Sn2Ge2STe3 in R3m (+3% biaxial strain in the (0001) plane, other dimensions held) was studied in DFT (LDA), where its strain energy per atom equals 17.22 meV atom⁻¹ and its ⟨σ∥⟩ (tension positive) equals 3.255 GPa.
Within DFT-r2SCAN, monoclinic ZnRh8Cr2 in C2/m, No. 12 is found to have an unsigned quadrupole coupling constant (QCC) of Zn of 1.78 MHz and a highest zero-field quadrupole resonance frequency of the Zn nuclei of 0.531 MHz.
Within DFT-r2SCAN, monoclinic SnSc4O in C2/c, No. 15 is found to have a DOS at the Fermi level (SOC included) of 0.38 per eV per atom.
Within r²SCAN, averaged at 300 K, over all directions, tetragonal ordered Ba0.8Sr0.2O in I4/m, No. 87 is found to have an avg. mh* of 1.05 mₑ.